r²SCAN gives RhRu (space group Pm-3m) a cell volume of 28.85 Å³ and a number of atoms in the cell of 2.